Simulation summary

Sc2HfTe4 (scandium hafnium telluride) in Cmmm, No. 65, biaxial ε∥ = +2%, (001) plane; hybrid DFT (HSE06) (remark: without LO-TO splitting); top zone-centre optical mode: 218 cm⁻¹
intermetallic YCd5 in F-43m, No. 216; hybrid DFT (HSE06) (remark: without LO-TO splitting); top zone-centre optical mode: 195 cm⁻¹
intermetallic Ta5Cr3 in P4/mmm, No. 123; hybrid DFT (HSE06) (remark: without LO-TO splitting); top zone-centre optical mode: 297 cm⁻¹
CuMgGe2O6 in C2/c, No. 15; DFT (r2SCAN) (remark: has imaginary modes; without LO-TO splitting); top zone-centre optical mode: 832 cm⁻¹